When Pd₇Tb₃P₄ (C2/m, No. 12) is calculated with DFT-r2SCAN, the unit-cell volume is 466.2 Å³, the number of atoms in the cell is 28 and the volume per atom is 16.65 Å³.
We ran SevenNet-0 (machine-learned potential) on In₃Hg₂Li₃Se₆S₂ (P1, No. 1) and found that its unit cell volume (Z = 1) is 432.4 Å³ and its volume per atom is 27.02 Å³.
We ran r2SCAN+D3(BJ) on Al₅P₄Sb (Cm, No. 8) and found that its cell volume V is 435.9 Å³ and its number of formula units Z is 2.
We ran PET-MAD-S 1.6 (machine-learned potential) on GaIn₄P₂As₃ (R3m, No. 160) and found that its unit cell volume (hexagonal axes) is 786.4 Å³, its number of formula units Z is 3 and its volume per atom is 26.21 Å³.